* Sc4Hf8Ta4C15 (R-3m): r2SCAN meta-GGA net moment per formula unit 0.00 μB
* Ba8PdSn2 (C2/m): r2SCAN meta-GGA magnetic moment 0.83 μB per formula unit
* Ca3CoRhO6 (C2/c): r²SCAN+U (remark: the magnetic order is undecided) total magnetic moment per formula unit 0.00 μB
* Cu2InAlO4 (P-3m1): r2SCAN meta-GGA net moment per formula unit 0.00 μB
* GeSCl2 (Pnna): r2SCAN meta-GGA magnetic moment 0.00 μB/formula unit
* BaAgSeF (P4/nmm): HSE06 hybrid DFT net moment 0.00 μB/formula unit
* MgFeGe2O6 (P2_1/c): r²SCAN+U net moment 0.00 μB/formula unit
* CeRuBiO (P4/nmm): r²SCAN+SOC (remark: another spin order may be lower) net magnetic moment 0.97 μB per formula unit
* CoCuAl (P3m1): DFT (PBE) (remark: another spin order may be lower) magnetic moment 1.00 μB/formula unit
* LiCu (P4/nmm): r2SCAN meta-GGA total magnetic moment 0.00 μB per formula unit
* BaSrHgSn (P4/nmm): r2SCAN meta-GGA total spin moment per formula unit 0.00 μB
* KInSe2 (Fdd2): r²SCAN+rVV10 net moment per formula unit 0.00 μB
* SnGe2S6 (Fdd2): r²SCAN+rVV10 magnetic moment per formula unit 0.00 μB
* FeCl3 (C2/m): r²SCAN+U magnetic moment 0.00 μB per formula unit
* LaIn3S6 (P2_1/m): r²SCAN+rVV10 magnetic moment per formula unit 0.00 μB
* Ba2Sb (Cmcm): r²SCAN+rVV10 magnetic moment 0.89 μB per formula unit
* MnS (P4_2/mnm): HSE06 hybrid DFT total magnetic moment 0.00 μB/formula unit
* La4As3S (Cmmm): r2SCAN meta-GGA net magnetic moment 0.00 μB per formula unit
* Nb5Bi2 (I4/mmm): r2SCAN meta-GGA total magnetic moment 0.00 μB per formula unit
* MgPd3Ni2 (P-3m1): r2SCAN meta-GGA (remark: another spin order may be lower) total spin moment per formula unit 2.12 μB
* Zn2SnGeP4 (I-4): r²SCAN+rVV10 total magnetic moment 0.00 μB per formula unit
* RbMg2Ta3O10 (P4/mmm): HSE06 hybrid DFT total magnetic moment 0.00 μB/formula unit
* Nb6HgIn (I4/mmm): r2SCAN meta-GGA magnetic moment 0.00 μB/formula unit
* RbAu4Ge4 (I4/m): r2SCAN meta-GGA total spin moment 0.00 μB/formula unit